Simulation summary

Ni4Au (space group C2/m, no. 12)
functional: PET-OMat-S (machine-learned potential)
cell volume (Z = 2): 124.9 Å³
volume per atom: 12.49 Å³

C3Si2 (space group R3m)
functional: MEAM (force field)
unit cell volume (hexagonal axes): 263.4 Å³
number of formula units Z: 6
volume per atom: 8.781 Å³

hafnium dioxide (space group Pbca, no. 61)
functional: DFT-r2SCAN
unit cell volume (24 atoms): 309.2 Å³

MoPt2Co (space group Cmcm, no. 63)
functional: DFT-PBEsol
volume of the unit cell: 220.5 Å³
number of atoms in the cell: 16

CsIn4I5 (space group R-3m, no. 166)
functional: DFT-PBEsol
cell volume V (hexagonal axes, Z = 3): 1269 Å³
volume per atom: 42.32 Å³

Ga2AlSbAs2 (space group P3m1)
functional: DFT-r2SCAN
unit cell volume (6 atoms): 149.6 Å³
volume per atom: 24.93 Å³

Sn3Si2 (space group Imm2)
functional: PET-OMat-S (machine-learned potential)
conventional cell volume: 589.6 Å³
number of atoms in the cell: 20
volume per atom: 29.48 Å³

ordered Mg0.5Cd0.5S (space group R-3m, no. 166)
functional: DFT-HSE06
cell volume V (hexagonal axes): 293.9 Å³
number of atoms in the cell: 12